Computed values

Crystal & Symmetry & Case & Method & Result \\
\hline
rhombohedral Ti$_4$Ga$_2$C$_3$ & R-3m & - & DFT-PBEsol & calculated bandgap 0.00 eV \\
trigonal GdBiI$_6$ & P-31c & - & r2SCAN+rVV10 & highest magnetic moment on any atom 7.01 μ_B; J$_s$ 0.24 T; energy by which FM order is favored over the best competing order 0.0 meV per magnetic atom \\
SrCu2O4 & Fmmm & - & DFT (r2SCAN) & ΔH$_f$ -1.44 eV/atom \\
orthorhombic TlH$_3$S$_2$ & Pmma & - & DD-r2SCANH with spin-orbit coupling & DD-r²SCANH direct–fundamental gap difference E$_g$,dir − E$_g$ 0.09 eV \\
orthorhombic ZrNiRu$_2$B$_2$ & Cmmm & - & DFT (r2SCAN) & shear modulus 128 GPa; modulus of elasticity 330 GPa \\
tetragonal NaMnP & P4/nmm & - & DFT (r2SCAN) & shear modulus 33 GPa; modulus of elasticity 81 GPa \\
orthorhombic U$_2$VN$_3$ & Immm & - & DFT (r2SCAN) & crystal density 12.12 g cm⁻³; decomposition energy ΔE$_d$ (compound minus competing phases) 19 meV per atom; energy of cohesion 6.47 eV/atom; DOS(E$_F$) 0.61 per eV per atom \\
SrPdP & P63/mmc & - & DFT (r2SCAN) & crystal density 5.64 g cm⁻³; DOS(E$_F$) 0.45 per eV per atom \\
monoclinic BeSnF$_6$ & P2$_1$/c & - & r2SCAN+rVV10 & net magnetization 0.00 μB/atom \\
Sc2Fe3Ge & P63/mmc & - & DFT (r2SCAN) & ΔH$_f$ -0.39 eV/atom \\
AlBNAs & R3m & -1% biaxial strain in the (0001) plane & DFT-PBEsol & compression modulus 164 GPa \\
cubic CuNi$_2$Si & Fm-3m & using the LiNi$_2$Si cell parameters & r2SCAN+rVV10 & density of electronic states g(E) within roughly 0.2 eV on either side of the Fermi level 0.473 states/eV per atom; mean Fermi velocity ⟨v$_F$⟩ 6.532 10⁵ m/s; maximum local spin moment 0.000 μ_B \\